cubic ordered LiI₀.₂₅Br₀.₇₅ [Pm3̄m]; vdW-DF; effective mass of electrons: 0.36 mₑ
rhombohedral K₄ZnAs₂ [R3̄m]; GGA-PBEsol; effective mass of electrons: 0.24 mₑ
monoclinic ordered Sn₀.₅Ge₀.₂₅Si₀.₂₅O₂ [P2/m], +4.5% biaxial strain in the (001) plane, other dimensions held; revPBE+D3(BJ) (remark: doubtful: the gap is so narrow that the bands may be inverted); effective mass of electrons: 0.21 mₑ
rhombohedral ordered YSc₀.₅Ga₀.₅N₂ [R3̄m]; GGA-PBE; effective mass of electrons: 0.31 mₑ
cubic Rb₂S, +0.75% uniaxial strain along [001]; PW91; effective mass of electrons: 0.34 mₑ
GaBP2 [P3m1]; WC (remark: doubtful: the gap is so narrow that the bands may be inverted); effective mass of electrons: 0.31 mₑ
fluorite-type SrCl2 [Fm-3m]; DFT-LDA; effective mass of electrons: 0.37 mₑ
half-Heusler TiNiGe; AM05; effective mass of electrons: 0.92 mₑ
orthorhombic Li₂PdO₂ [Immm]; GGA-PBE; effective mass of electrons: 0.86 mₑ
tetragonal BaS₃ [P4̄2₁m]; DFT-LDA; effective mass of electrons: 0.52 mₑ
rhombohedral B₆P [R3̄m], +1.2% biaxial strain in the (0001) plane; WC; effective mass of electrons: 0.37 mₑ
trigonal CaBe₂P₂ [P3̄m1], on the lattice of CaBe2As2; WC; effective mass of electrons: 0.42 mₑ
zincblende ZnS [F4̄3m]; GGA-PBEsol; effective mass of electrons: 0.17 mₑ; vs experiment: electron mass 0.34 m_e (zincblende, average mass at zone centre)
tetragonal CsSn₂I₄Cl [I4/mcm]; r²SCAN; effective mass of electrons: 0.74 mₑ
SrAlGeH [P3m1], +2% biaxial strain in the (0001) plane; GGA-PBEsol; effective mass of electrons: 0.21 mₑ
monoclinic VSbO₅ [P2₁/m]; r2SCAN+rVV10; effective mass of electrons: 4.83 mₑ